First-principles data

1. non-crystalline SiO1.31N0.46: r2SCAN+rVV10 (remark: a learned potential made the glass; the cells have voids; this method failed its lab check; its conductivities tend to be low) Allen–Feldman thermal conductivity κ_AF at T = 100 K 0.412 W/m·K, Allen–Feldman thermal conductivity κ_AF at T = 150 K 0.611 W/m·K, Allen–Feldman thermal conductivity κ_AF at T = 200 K 0.757 W/m·K, Allen–Feldman thermal conductivity κ_AF at T = 250 K 0.865 W/m·K, Allen–Feldman thermal conductivity κ_AF at T = 400 K 1.06 W/m·K, Allen–Feldman thermal conductivity κ_AF at T = 500 K 1.13 W/m·K
2. amorphous Ge32Te68: r2SCAN+rVV10 (remark: a learned potential made the glass; this method failed its lab check; its conductivities tend to be low) Allen–Feldman thermal conductivity κ_AF at T = 100 K 0.130 W/m·K, Allen–Feldman thermal conductivity κ_AF at T = 150 K 0.135 W/m·K, Allen–Feldman thermal conductivity κ_AF at T = 200 K 0.137 W/m·K, Allen–Feldman thermal conductivity κ_AF at T = 250 K 0.138 W/m·K, Allen–Feldman thermal conductivity κ_AF at T = 400 K 0.139 W/m·K, Allen–Feldman thermal conductivity κ_AF at T = 500 K 0.139 W/m·K